formula; space group; case; theory; computed VBM–CBM gap [eV]
Cd4P2I3; Pbca; after r2SCAN+rVV10 structural relaxation; LAK; 2.3
Zn2HgO3; C2/m; -; CAM-B3LYP+SOC; 5.0
magnesium pyrovanadate; C2/c; -; HSE06 hybrid DFT; 4.7
Sc2TiO5; Cmcm; -; BLYP; 3.2